{"compound": "CaZnSn", "space_group": "P6_3/mmc", "system": "(20-23)-oriented surface", "method": "r2SCAN", "surface energy γ [J m⁻²]": 0.8}
{"compound": "Sr2FeTaO6", "space_group": "P21/c", "system": "(11-1) surface", "method": "r2SCAN+U", "surface energy γ [J m⁻²]": 1.3}